Formula; Space group; Theory; Spectral weight of the quasiparticle peak at the VBM; Z factor at the conduction band edge
rhombohedral ScNbNi2Sn2; R3m; GW (G₀W₀@r²SCAN); 0.73; 0.71
monoclinic Sr2Ti6O13; C2/m; GW (G₀W₀@r²SCAN); 0.62; 0.67
rhombohedral CuCrSe2; R3m; GW (G₀W₀@r²SCAN); 0.72; 0.68